{"compound": "rhombohedral MgMnScO4", "space_group": "R3m", "method": "r2SCAN+U", "remark": "the magnetic order is undecided", "largest atomic magnetic moment [μ_B]": 3.21, "spontaneous magnetization [T]": 0.00}